## MoYBa₂O₆ (Fm-3m, #225)
DFT (r2SCAN) results
calculated VBM–CBM gap: 0.00 eV